Calculated properties

When TiBi7Sb24S48 in Cm is calculated with r2SCAN+rVV10, the volume of the conventional unit cell is 3957 Å³, the number of formula units Z is 2 and the volume per atom is 24.73 Å³. We ran DFT-PBEsol on Cu4HgCdSi2Se8 in Pm and found that its unit cell volume is 353.0 Å³ and its number of formula units Z is 1. When EuAu3 in Fm-3m is calculated with PET-OMat-S (machine-learned potential), the volume of the unit cell (16 atoms) is 350.9 Å³ and the volume per atom is 21.93 Å³. When DyLaNi8B2 in P6/mmm is calculated with DFT-PBE, the conventional cell volume is 152.4 Å³ and the number of formula units Z is 1. When AlInP2 in P3m1 is calculated with PBEsol+D3(BJ), the volume of the conventional unit cell is 88.68 Å³, the number of atoms in the cell is 4 and the volume per atom is 22.17 Å³. We ran DFT-PBEsol on Pd3K2Se4 in Fmmm and found that its unit-cell volume (36 atoms) is 898.0 Å³. When OsCa3LiO6 in R-3c is calculated with DFT (r2SCAN), the unit cell volume (hexagonal axes, Z = 6) is 797.3 Å³. We ran DFT (r2SCAN) on TiCdO3 in Pnma and found that its unit cell volume is 221.2 Å³ and its number of formula units Z is 4. When Al2Ni6Gd3 in Im-3m is calculated with DFT (r2SCAN), the unit cell volume is 708.4 Å³, the number of formula units Z is 4 and the volume per atom is 16.10 Å³. We ran DFT (r2SCAN) on In4GaAsSb4 in R3m and found that its unit cell volume (hexagonal axes) is 977.9 Å³, its number of formula units Z is 3 and its volume per atom is 32.60 Å³. When AlGeP in P3m1 is calculated with SCAN+rVV10, the unit cell volume is 126.8 Å³ and the number of formula units Z is 2. When Hf3B8 in Fmmm is calculated with DFT (r2SCAN), the conventional cell volume is 462.0 Å³ and the number of atoms in the cell is 44.